crystal; symmetry; system; theory; remark; result; measured
Zr2IrGa2; P4/mnc; -; DFT-r2SCAN; -; "electric field gradient (EFG) V_zz at zirconium nuclei -7.46 ×10²¹ V/m²; asymmetry parameter of the electric field gradient at Zr 0.30; size of the Zr NMR quadrupolar coupling C_Q 31.8 MHz; highest NQR transition frequency for Zr 9.36 MHz; electric field gradient (EFG) V_zz at gallium nuclei 1.96 ×10²¹ V/m²; asymmetry parameter of the electric field gradient at Ga 0.41"; -
rhombohedral Sc6IrO12; R-3; at a temperature of 600 K; DFT-r2SCAN; -; "frequency ω at which the normalized cumulative κ_L of 100 nm grains reaches 50% 84 1/cm; frequency ω at which the normalized cumulative κ_L of 100 nm grains reaches 90% 314 1/cm"; -
rhombohedral CsK3H4S4; R3m; -; DFT-r2SCAN; -; effective mass of electrons 0.40 mₑ; -
cubic CaCePt4; F-43m; -; DFT-r2SCAN; -; "orbital-resolved DOS at E_F for Ca 3d (eV⁻¹ per Ca atom) 0.22; orbital-resolved DOS at E_F for Ce 5d (eV⁻¹ per Ce atom) 0.72; orbital-resolved DOS at E_F for Ce 4f (eV⁻¹ per Ce atom) 2.02; orbital-resolved DOS at E_F for Pt 5d (eV⁻¹ per Pt atom) 0.49"; -
La2MgGa; P4/mmm; -; DFT-r2SCAN; -; atomic volume 29 A^3/atom; -
tetragonal VPdPt6; P4/mmm; -; DFT-r2SCAN; -; D(E_F) with spin-orbit interaction 1.14 per eV per atom; -
monoclinic Pd4Pt5Cu2; C2/m; -; DFT-r2SCAN; -; "small-sphere absorption in water over the 400–700 nm range 13 μm²/μm³; small-sphere absorption in water over the 700–1350 nm range 2.3 μm²/μm³"; -
Hf8Rh3Ag; P4/mmm; -; DFT-r2SCAN; -; D(E_F) with spin-orbit interaction 0.60 per eV per atom; -
trigonal In6N4PAs; P3m1; neutral P antisite on the In site (site 2 of 6), 36 atoms/cell; DFT-HSE06; doubtful; net magnetic moment of the simulation cell (spin only) 0.000 Bohr magnetons; -
FeB; Pnma; -; PBEsol+DMFT; -; "largest screened d-shell local moment in the paramagnetic phase 0.811 Bohr magnetons; largest instantaneous d-shell magnetic moment 1.846 Bohr magnetons; quasiparticle mass enhancement 2.208"; -
BaIn2O4; P21/m; Ba on In's site, site 2e at 0.35 0.25 0.87; DFT-HSE06; -; "acceptor level (0/-) above E_v 0.84 eV; acceptor level (0/-) below E_c 2.86 eV"; -
(11-20) rhombohedral Mg3TiRh4 surface; R-3m; 4.3 Å slab; DFT-r2SCAN; -; "mean NN distance 2.536 Å; distance between the top and bottom atomic planes of the slab 2.865 Å; shortest interatomic contact 2.407 Å"; -
trigonal Bi2SbTe3; P-3m1; -4.5% axial strain in the [0001] direction; r²SCAN+D3(BJ); -; avg. transverse strain ε_T 1.186 %; -
orthorhombic Nb2VRu5; Pbam; -; DFT-r2SCAN; -; "orbital-resolved DOS at E_F for Nb 4d (eV⁻¹ per Nb atom) 0.20; orbital-resolved DOS at E_F for V 3d (eV⁻¹ per V atom) 0.33; orbital-resolved DOS at E_F for Ru 4d (eV⁻¹ per Ru atom) 0.38"; -
1T-HfS2; P-3m1; at 1 GPa; DD-PBE0; -; theoretical minimum vertical band gap 2.483 eV; -
Er2MgSe4; Fd-3m; Se vacancy; r²SCAN+rVV10 with HSE06 band edges; further charges may be stable; "no. of unpaired electrons for defect charge +2 0.00; no. of unpaired electrons for defect charge +1 1; no. of unpaired electrons for defect charge 0 0.00"; -
orthorhombic LaBiAl2O6; Imm2; -; TASK; -; effective mass of electrons 0.43 mₑ; -
TmRu3B2; P6/mmm; -; DFT-r2SCAN; -; bulk resistivity times mean free path along the axis where the product is largest 13.3 ×10⁻¹⁶ Ω m²; -
monoclinic Sc4Ga2O; P21/m; -; DFT-r2SCAN; -; stiffness matrix element C46 -7.6 GPa; -
tetragonal BaNb7O9; P4/mmm; at a temperature of 600 K; DFT-r2SCAN; -; "median phonon MFP for thermal transport 9.4 nm; median phonon group velocity (heat-carrying modes) 2.6 km/s; thermal-conductivity-weighted median phonon lifetime 4.2 ps"; -
Sr3CaMg8; R3m; -; DFT-r2SCAN; metallic, and in good metals electrons carry most of the heat; "Pugh's ratio B/G 1.56; longitudinal acoustic velocity 4.80 km/s; shear wave velocity 2.82 km/s; Debye sound velocity v_D 3.13 km/s; Debye temperature θ_D 298 K; glass limit of κ_lat 0.59 W/(m K)"; -
monoclinic hafnium(IV) oxide; P21/c; Lu on the Hf site paired with Sr on the Hf site; DFT-HSE06; "the host may rearrange around Lu_Hf–Sr_Hf(+2); the host may rearrange around Sr_Hf(+2)"; pair binding energy for (Lu_Hf–Sr_Hf)•• formed from Lu_Hf× + Sr_Hf•• (positive means attraction) 0.27 eV; -
monoclinic ZnRuO4; P2/c; -; DFT-r2SCAN; -; stiffness matrix element C46 1.4 GPa; -
Mg5CuAg6; Immm; -; DFT-r2SCAN; -; "Drude plasma frequency 7.31 eV; √⟨v_F²⟩ 11.4 ×10⁵ m/s; ρ·λ 11.0 ×10⁻¹⁶ Ω m²; lowest plasma frequency ω_p 6.85 eV; maximum Drude plasma frequency 7.74 eV; ρ × λ (best axis) 9.89 ×10⁻¹⁶ Ω m²"; -
Al2(CN2)3; R-3c; Si on Al's site, in equilibrium with the phases into which the crystal would decompose; r²SCAN with HSE06 band edges; -; formation energy E_f of the defect with charge +1 for a Fermi level at the top of the valence band -0.34 eV; -
monoclinic C14H12FeN2O6; C2/c; -; r²SCAN+rVV10; -; "2p-projected electron count per C site in the occupied bands 2.4; normalized first moment of the occupied C 2p projected density of states about the VBM -7.13 eV; 2p-projected electron count per O site in the occupied bands 4.5; normalized first moment of the occupied O 2p projected density of states about the VBM -6.01 eV"; -
Cd2ZnTe2S; Cmc21; -; r²SCAN+rVV10; -; total magnetic moment per atom 0.0 μ_B/atom; -
orthorhombic Sr2SiS4; Pnma; -; r²SCAN+rVV10; -; "distance to the convex hull 44 meV atom⁻¹; cohesive energy 4.80 eV per atom; ρ 2.85 g/cm³"; Sr2SiS4 (monoclinic, P21/m): density 3.23 g/cm³ (X-ray density)
orthorhombic AgMg2GaTe4; Pmn21; -; r²SCAN+rVV10; -; total magnetic moment per atom 0.0 μ_B/atom; -
trigonal Zr3Pt2PdZn3; P31m; Hg on the Zn site, 1 in every 9 substituted; DFT-HSE06; -; energy of substitution 0.4 eV; -
rock-salt chromium(III) nitride; -; -; DFT-r2SCAN; -; "G-modulus 193.5 GPa; elastic modulus (E) 468 GPa"; Young's modulus 400 GPa (B1-NaCl)
rhombohedral CdMg3Se3Te; R3m; -; DFT-PBEsol; -; formation energy from the elements -1.0 eV per atom; -